Calculations on CoIr2Pd (space group R-3m) with r2SCAN meta-GGA yield a net magnetisation per formula unit of 0.00 μ_B.
Calculations on Y11Co4In9 (space group Cmmm) with DFT (PBE) yield a net magnetisation per formula unit of 0.07 μ_B.
Calculations on HfVO4 (space group C2/m, no. 12) with HSE06 hybrid DFT yield a net magnetisation per formula unit of 1.00 μ_B.
With r2SCAN meta-GGA, we obtain for CuBeSi3 (space group R3m) a net magnetisation per formula unit of 0.00 μ_B.
Calculations on Fe2Pd5 (space group C2/c, no. 15) with DFT (PBEsol) yield a net magnetisation per formula unit of 7.88 μ_B.
With r2SCAN+rVV10, we obtain for Pb3SnGe4Te8 (space group Cm, no. 8) a net magnetisation per formula unit of 0.00 μ_B.
Calculations on Ce3VO6 (space group R-3, no. 148) with r2SCAN+U yield a net magnetisation per formula unit of 5.0 μ_B.
With DFT (PBEsol), we obtain for CoCu (space group P-3m1, no. 164) (remark: other calculations of this phase find no net moment) a net magnetisation per formula unit of 1.57 μ_B.
Calculations on Nb3B2 (space group P4/mbm, no. 127) with r2SCAN meta-GGA yield a net magnetisation per formula unit of 0.00 μ_B.
With revPBE, we obtain for CrSeO4 (space group C2/c, no. 15) (remark: another spin order may be lower) a net magnetisation per formula unit of 4.00 μ_B.
With HSE12s, we obtain for Fe5O8 (space group C2/m, no. 12) a net magnetisation per formula unit of 18.00 μ_B.
With r2SCAN+rVV10, we obtain for CsTaSe5 (space group Cmc21, no. 36) a net magnetisation per formula unit of 0.00 μ_B.
With DFT (PBE), we obtain for Co2FeInSe4 (space group I212121, no. 24) a net magnetisation per formula unit of 0.00 μ_B.
Calculations on RbBa2LuS4 (space group Cmmm, no. 65) with r2SCAN+rVV10 yield a net magnetisation per formula unit of 0.00 μ_B.
Calculations on GaSCl (space group Pnnm, no. 58) with HSE06+D3 yield a net magnetisation per formula unit of 0.00 μ_B.
With r2SCAN+rVV10, we obtain for LiTaTeO6 (space group R3) a net magnetisation per formula unit of 0.00 μ_B.